Calculated properties

AgSe4 [P21/c] / r2SCAN+rVV10 / E_f: 0.04 eV per atom
Ni2 Sc1 [Fd-3m] / r²SCAN / electric field gradient Vzz at Sc: 0.00 ×10²¹ V/m² / electric field gradient Vzz at Ni: -4.06 ×10²¹ V/m² / EFG asymmetry parameter η at the Ni site: 0.00 / magnitude of e²qQ/h at the Ni site: 15.9 MHz / highest nuclear quadrupole resonance frequency of nickel: 7.96 MHz
ordered Si0.5Sn0.5 [I-4] / GFN1-xTB (tight binding) / arithmetic mean of the Voigt and Reuss shear moduli: 25.19 GPa / Young's modulus E in the Hill approximation: 67.05 GPa / c11: 89.78 GPa / c12: 42.76 GPa / c13: 59.35 GPa / c33: 101.5 GPa
Dy1 Li1 O2 [Pnma], valence-band holes / r2SCAN + SOC (remark: The holes are so heavy that they may hop rather than move in bands, which the calculation assumes) / Seebeck coefficient at 300 K and a carrier concentration of 1e+18 cm⁻³: 780 μV/K / Seebeck coefficient at 300 K and a carrier concentration of 1e+19 cm⁻³: 582 μV/K / Seebeck coefficient at 300 K and a carrier concentration of 1e+20 cm⁻³: 385 μV/K / Seebeck coefficient at 300 K and a carrier concentration of 1e+21 cm⁻³: 200 μV/K
hafnium molybdate [P-3m1], n-type conduction / r2SCAN + SOC / maximum PF/τ at 300 K with a Seebeck coefficient of at least 100 μV/K in magnitude: 9.0 ×10¹⁰ W/(m K² s)
In1 S1 Te1 [P21/c], (001) surface plane, outermost layer In1 S1 Te1, subsurface In1 S1 Te1 / r2SCAN+rVV10 / out-of-plane displacement of outer tellurium atoms (positive away from the slab centre): 0.39 Å / out-of-plane displacement of outer sulfur atoms (positive away from the slab centre): 0.30 Å / out-of-plane displacement of outer indium atoms (positive away from the slab centre): -0.48 Å
Rh2NiCuAl4 [Amm2] / r²SCAN / maximum first-shell Cu–neighbour separation r_max: 3.195 Å
ordered Hf0.5Ti0.5Zn2 [Pmmm] / r²SCAN / magnitude of e²qQ/h at the Ti site: 34.4 MHz / highest nuclear quadrupole resonance frequency of titanium: 7.37 MHz
ordered Sr0.5Ca0.5AuSn [P-3m1] / PBEsol / bulk resistivity at room temperature: 25.7 uOhm cm
Hf4ZrS9Te [P3m1], +1.5% uniaxial strain along [11-20] / rVV10 / softest optical mode frequency at q = 0 (negative if unstable): 12.56 cm^-1
Hg1 Mg4 O6 Zn1 [C2/m] / HSE06 (remark: doubtful: the cell and its end members may not have kept one structure) / formation energy referenced to the C2/m phases of Mg5HgO6 and Zn5HgO6: -3.048 meV/atom
Au1 Cu1 Ni1 Se1 [I4/mmm] / r2SCAN+rVV10 / magnetization M: 0.00 μB per atom
Sr2HIO6 [P1] / r²SCAN / E_f: -1.75 eV per atom
gallium(III) arsenide / HSE06 / theoretical electronic band gap: 1.45 eV [expt.: band gap 1.42 eV (sphalerite, 298 K)]
Np1 Rb2 S4 Sr1 [P2/m] / r2SCAN+rVV10 / magnetization M: 0.38 μB per atom
CuP10 [P-1] / r2SCAN+rVV10 shifted to the HSE06 gap / static refractive index n(0): 3.14 / ε∞: 9.86 / n(589 nm): 3.66 / static electronic birefringence: 0.387 / double refraction for 589 nm light: 0.706 / absorption threshold for vertical transitions at α = 1 μm⁻¹: 2.01 eV